Q: What does r2SCAN+rVV10 give for CaMnC (P4/nmm, no. 129)?
A: The volume of the unit cell (Z = 2) is 97.26 Å³ and the volume per atom is 16.21 Å³.

Task: estimate the r2SCAN result for WPtCu (P4/nmm, no. 129).
Answer: unit-cell volume 85.10 Å³ and number of formula units Z 2

Q: What does r2SCAN give for Ti<sub>9</sub>Si<sub>12</sub>Se<sub>2</sub>S (Imm2, no. 44)?
A: The unit cell volume is 1437 Å³ and the number of formula units Z is 4.

Q: What does SevenNet-l3i5 (machine-learned potential) give for Co<sub>2</sub>GeSi (Pmn2<sub>1</sub>, no. 31)?
A: The conventional cell volume (8 atoms) is 99.83 Å³.

Task: estimate the PBEsol result for aluminum tantalate (AlTaO<sub>4</sub>) (Cmc2<sub>1</sub>, no. 36).
Answer: volume of the conventional unit cell 284.8 Å³ and number of atoms in the cell 24

Q: What does r2SCAN give for Li<sub>2</sub>Mg<sub>4</sub>GeAs<sub>2</sub> (Imm2, no. 44)?
A: The cell volume V (Z = 2) is 365.9 Å³.

Q: What does LDA give for VTaNbC<sub>3</sub> (P3m1, no. 156)?
A: The volume of the conventional unit cell is 60.74 Å³ and the number of atoms in the cell is 6.

Task: estimate the revTPSS result for Nb6IrGa (Pm-3).
Answer: volume of the unit cell 134.7 Å³, number of atoms in the cell 8 and volume per atom 16.84 Å³